formula & space group & method & result \\
\hline
ordered TiIn$_{0.2}$Al$_{0.8}$ & P4/mmm & LDA & cell volume V 158.5 Å³; number of atoms in the cell 10; volume per atom 15.85 Å³ \\
rutile-type manganese(II) fluoride & - & PBEsol, at 300 K with vibrations, on the crystal relaxed again in that & cell volume V 77.76 Å³; number of formula units Z 2 \\
MoCo$_{6}$Nb & P4/mmm & SevenNet-l3i5 (machine-learned potential) & cell volume V 96.29 Å³; number of atoms in the cell 8 \\
strontium chloride & P6$_{3}$/mmc & PET-OMAD-S+D3(BJ) (machine-learned potential) & cell volume V 137.2 Å³; number of atoms in the cell 6; volume per atom 22.86 Å³ \\
ordered Y$_{2}$Se$_{0.5}$S$_{1.5}$Te & C2 & PBEsol & cell volume V (20 atoms) 591.5 Å³; volume per atom 29.58 Å³ \\
ordered ZrI$_{0.5}$Cl$_{0.5}$Br$_{2}$ & Pm & rev-vdW-DF2 & cell volume V (8 atoms) 253.3 Å³ \\
WV$_{2}$TiN$_{4}$ & P3m1 & r²SCAN & cell volume V (Z = 1) 73.87 Å³ \\
NiNbTe$_{2}$ & Pmna & r2SCAN+rVV10 & cell volume V (Z = 4) 364.3 Å³; volume per atom 22.77 Å³ \\